{"formula": "Y3Ge5", "sg": "Fdd2", "xc": "r2SCAN meta-GGA", "remark": "metallic, and in good metals electrons carry most of the heat", "Wiedemann–Franz electronic thermal conductivity at 300 K [W/m·K]": 6.0, "Pugh's ductility index (B/G)": 1.69, "longitudinal wave velocity [km/s]": 4.81, "transverse elastic wave velocity vt [km/s]": 2.76, "vm [km/s]": 3.07, "Debye temperature [K]": 329, "amorphous limit of the lattice thermal conductivity [W/m·K]": 0.74}
{"formula": "Cu1 Eu1 Sn2", "sg": "#63", "xc": "r2SCAN meta-GGA", "remark": "metallic, and in good metals electrons carry most of the heat", "Wiedemann–Franz estimate of the electron thermal conductivity in PBEsol at 300 K [W/m·K]": 17, "Pugh's ductility index (B/G)": 1.92, "longitudinal wave velocity [km/s]": 3.63, "transverse elastic wave velocity vt [km/s]": 2.01, "vm [km/s]": 2.24, "Debye temperature [K]": 230, "amorphous limit of the lattice thermal conductivity [W/m·K]": 0.51}